compound  space group  system  theory  remark  result
rutile TiO$_2$  -  Pd$_\text{Ti}$  r²SCAN with HSE06 band edges  further charges may be stable  transition level above valence band (0/-1) 2.00 eV; transition level below conduction band (0/-1) 1.38 eV; transition level above valence band (-1/-2) 2.19 eV; transition level below conduction band (-1/-2) 1.19 eV; transition level above valence band (-2/-3) 2.84 eV; transition level below conduction band (-2/-3) 0.54 eV
NaBaPdH3  P63/mmc  Na vacancy  r²SCAN with HSE06 band edges  -  transition level above valence band (+1/0) 0.61 eV; transition level below conduction band (+1/0) 1.73 eV; transition level above valence band (0/-1) 0.69 eV; transition level below conduction band (0/-1) 1.66 eV
monoclinic Ga$_2$O$_3$  -  (F$_\text{O}$–O$_\text{i}$) defect complex  PBE0  the host may rearrange around F_O–O_i(+1); F_O–O_i(-1) has rearranged away from the named sites  transition level above valence band (+1/-1) 2.35 eV
hafnon (HfSiO$_4$)  -  (Al$_\text{Si}$–H$_\text{i}$) defect complex  HSE06 hybrid DFT  -  transition level above valence band (+1/0) 0.25 eV; transition level below conduction band (+1/0) 6.99 eV; transition level above valence band (0/-2) 5.29 eV; transition level below conduction band (0/-2) 1.95 eV